Simulation summary

We ran r2SCAN on hexagonal Sm2OSeF2 in P6_3/m and found that its rms vibrational amplitude of samarium along a single axis at T = 0 K is 0.031 Å, its rms vibrational amplitude of oxygen along a single axis at T = 0 K is 0.053 Å, its rms vibrational amplitude of selenium along a single axis at T = 0 K is 0.040 Å and its rms vibrational amplitude of fluorine along a single axis at T = 0 K is 0.059 Å.
We ran r2SCAN on orthorhombic In2RhS4 in Imma and found that its absorption cross section per unit volume of a small sphere in water from 400 to 700 nm is 8.3 μm²/μm³ and its absorption cross section per unit volume of a small sphere in water from 700 to 1350 nm is 9.6 μm²/μm³.
When Ba5Bi2O9Cl2 in P63/mmc is calculated with HSE06, the theoretical bandgap energy is 3.71 eV.
We ran r2SCAN on orthorhombic Sr2Zn3O5 in Immm and found that its electron effective mass m* is 0.34 m_e.
When huebnerite manganese tungstate is calculated with GW (G0W0@r2SCAN), the theoretical bandgap energy is 3.16 eV.
When selenate jarosite RbFe3(SeO4)2(OH)6 is calculated with r2SCAN+U, the phonon free energy at 50 K is 125 meV per atom, the phonon free energy at 100 K is 124 meV per atom, the phonon free energy at 200 K is 116 meV per atom, the phonon free energy at 298 K is 102 meV per atom, the phonon free energy at 600 K is 28 meV per atom and the phonon free energy at 1000 K is -119 meV per atom.
When hexagonal AlTi4N2S in P-6m2 is calculated with r2SCAN, the absolute value of eQV_zz/h at the nitrogen nucleus is 0.082 MHz, the highest nuclear quadrupole resonance frequency of nitrogen is 0.062 MHz, the principal EFG component V_zz at the S site is 3.66 ×10²¹ V/m², the (V_xx − V_yy)/V_zz at the S site is 0.00, the absolute value of eQV_zz/h at the sulfur nucleus is 6.14 MHz and the highest nuclear quadrupole resonance frequency of sulfur is 3.07 MHz.
We ran r2SCAN on tetragonal Nb3PdAu in I4mm and found that its CIE 1976 lightness is 81, its a* (CIELAB colour) is -2, its b* is 1 and its chroma C* is 2.
We ran r2SCAN+rVV10 with HSE06 band edges on N on S's site in ZnIn2Se2S2 in P1 (site 1a at 0.35 0.37 0.25) and found that its unpaired-electron count n_unp at a net charge of 0 is 1 and its unpaired-electron count n_unp at a net charge of -1 is 0.00.
When rhombohedral Hf2AlC in R3m (on the lattice of Hf2GaC) is calculated with PET-OMAD-S (machine-learned potential) (remark: without LO-TO splitting), the ω_max(Γ) is 607 cm⁻¹.
We ran vdW-DF-cx on rhombohedral BiScO3 (bismuth scandate) in R-3 and found that its theoretical bandgap energy is 2.17 eV.
We ran r2SCAN on the (111) cubic HfFeRhGa surface in F-43m (a half-occupied layer of Fe termination above Hf and, on the other side, a half-occupied layer of Fe termination above Ga) and found that its surface energy γ̄ (mean of top and bottom surfaces) is 2.13 J/m^2 and its mean tensile surface stress τ (in-plane average) is 0.7 N/m.
When In2ThO4 in P4/mmm is calculated with HSE06, the theoretical smallest valence-to-conduction band separation at the same k-point is 2.42 eV and the theoretical band gap including spin-orbit coupling is 2.31 eV.
When the 99Ru Mössbauer spectrum of monoclinic TaV3Ru6 in P2_1/m is calculated with r2SCAN, the average Mössbauer isomer shift (IS) referenced to ruthenium metal is 0.04 mm/s.
We ran LAK on tetragonal Y3MoRu4 in P4/mmm and found that its D(E) averaged from about 0.2 eV below to about 0.2 eV above E_F is 0.570 states/eV per atom.
We ran HSE06 on triclinic KC6O3NH2Cl2 in P-1 and found that its theoretical E_g (1L) is 2.18 eV.
We ran evGW0@r2SCAN on monoclinic CaPbSn2Te4 in P2/m and found that its theoretical minimum direct band gap is 0.783 eV.
When the (110) surface of C12H12F4O8Zn in P-1 (ending in H over H3O3) is calculated with r2SCAN+rVV10, the γ_surf is 0.19 J/m^2.
We ran r2SCAN+rVV10 on trigonal CsHgScCl6 in P312 and found that its m*_DOS (electrons) is 1.5 m_e, its N_c at 300 K is 4.4e+19 per cm³, its spacing of the two lowest CBs is 0.99 eV, its hole effective mass m_p* is 8.5 m_e, its hole DOS mass m_dh is 15 m_e and its VB effective density of states at 300 K is 1.4e+21 per cm³.
When AgAu6Bi in P4/mmm is calculated with r2SCAN, the N_4d(E_F) of Ag in states/(eV·Ag atom) is 0.051, the N_5d(E_F) of Au in states/(eV·Au atom) is 0.086, the N_6s(E_F) of Bi in states/(eV·Bi atom) is 0.023 and the N_6p(E_F) of Bi in states/(eV·Bi atom) is 0.60.
We ran r2SCAN on rhombohedral Y8NSe4S3 in R-3m and found that its compression modulus is 92 GPa.
When tetragonal YZn4 in I4/mmm is calculated with r2SCAN, the bare intraband plasma frequency ħω_p is 6.54 eV, the minimum unscreened ħω_p over polarizations is 6.47 eV, the lowest volume plasmon energy E_p is 13.03 eV, the LSPR quality factor −ε′/ε″ (λ = 633 nm) is 1.0, the opaque-surface solar absorptance α_sol is 32 % and the visible transmittance T_vis at a film thickness of 10 nm is 46 %.
We ran r2SCAN on hexagonal YPd3AuB in P6/mmm and found that its mean Bader effective charge Q_B of Y is 1.84 e, its mean Bader effective charge Q_B of Pd is -0.43 e, its mean Bader effective charge Q_B of Au is -0.68 e and its mean Bader effective charge Q_B of B is 0.13 e.
When rhombohedral Cr2PdC in R3m is calculated with r2SCAN, the d_NN(Cr–C) is 2.00 Å and the d_NN(Cr–Pd) is 2.71 Å.